Computed values

Calculations on TaRh (P21/m) with PBEsol yield an isotropic aggregate VP of 4.896 km s⁻¹, an aggregate shear-wave velocity VS of 2.367 km s⁻¹ and a Debye temperature ΘD from the average sound velocity of 317.4 K.